Calculated properties

* orthorhombic C1 Pb1 Si4 (Imm2), uniaxial strain ∥ [010]: -3.6%, transverse dimensions constant: hybrid DFT (HSE06) lowest q = 0 optical phonon frequency ν$_{opt}$ (minus sign if imaginary) 61.14 cm^-1
* trigonal Cu9 Li1 Pd2 (P-3m1): hybrid DFT (HSE06) lowest q = 0 optical phonon frequency ν$_{opt}$ (minus sign if imaginary) 83.45 cm^-1
* cubic Al1 As1 O4 (F-43m): PET-MAD-S 1.6 (machine-learned potential) lowest q = 0 optical phonon frequency ν$_{opt}$ (minus sign if imaginary) -123.7 cm^-1
* orthorhombic Ge1 Se4 Sr2 (Ama2), under biaxial strain of -0.75% in the (001) plane: DFT (PBEsol) lowest q = 0 optical phonon frequency ν$_{opt}$ (minus sign if imaginary) 37.77 cm^-1, mean high-frequency relative permittivity 6.556, long-wavelength refractive index n$_∞$ averaged over polarisation directions 2.560
* tetragonal Bi1 Cu2 La1 O2 Se2 (P4mm): SevenNet-l3i5 (machine-learned potential) lowest q = 0 optical phonon frequency ν$_{opt}$ (minus sign if imaginary) 29.96 cm^-1
* rhombohedral Co1 La1 (R-3m): HSEsol lowest q = 0 optical phonon frequency ν$_{opt}$ (minus sign if imaginary) 34.43 cm^-1
* orthorhombic Cr3 Ge2 V3 (Pmm2): PET-OMat-S (machine-learned potential) lowest q = 0 optical phonon frequency ν$_{opt}$ (minus sign if imaginary) 141.5 cm^-1
* orthorhombic Al2 N1 P1 (Pmn2$_1$): PET-MAD-S 1.6 (machine-learned potential) lowest q = 0 optical phonon frequency ν$_{opt}$ (minus sign if imaginary) 133.7 cm^-1, direction-averaged lattice contribution to the thermal conductivity at 300 K 36.81 W/(m·K), mean phonon thermal conductivity κ$_{ph}$ at 300 K, excluding phonon-isotope scattering 36.82 W/(m·K)
* Zr2N2Se (P63/mmc), -0.5% biaxial strain in the (0001) plane: DFT (r2SCAN) lowest q = 0 optical phonon frequency ν$_{opt}$ (minus sign if imaginary) 71.95 cm^-1
* tetragonal Fe8 Mn1 Pd4 Pt3 (P4mm): MACE-MPA-0 (machine-learned potential) lowest q = 0 optical phonon frequency ν$_{opt}$ (minus sign if imaginary) 31.93 cm^-1
* BaZnGe (P63/mmc), +2.4% biaxial strain in the (0001) plane: DFT (PBEsol) lowest q = 0 optical phonon frequency ν$_{opt}$ (minus sign if imaginary) 63.96 cm^-1
* rhombohedral Sb (R-3m), shear strain of +1.12% between the [1-100] and [0001] directions: DFT (r2SCAN) lowest q = 0 optical phonon frequency ν$_{opt}$ (minus sign if imaginary) 113.1 cm^-1